Mg3HfZr3 (P63/m) by r2SCAN → Bader volume averaged over Mg sites 9.5 Å3, Bader volume averaged over Hf sites 32.1 Å3, Bader volume averaged over Zr sites 32.2 Å3
Ga4Al3Sb7 (P1), neutral Al-on-Ga antisite (site 2 of 2), 28-atom cell by HSE06 → theoretical widest DOS gap near the Fermi level EF 1.406 eV, theoretical energy separation between the highest filled and lowest empty states 1.406 eV
CaMg6ZnO8 (No. 123) by r2SCAN → volume 10.0 Å³ per atom
LiSrBi (No. 62), at 300 kelvin by r2SCAN+rVV10 → 50% quantile of the κL-weighted phonon frequency distribution for a 100 nm grain size 51 1/cm, 90% quantile of the κL-weighted phonon frequency distribution for a 100 nm grain size 78 1/cm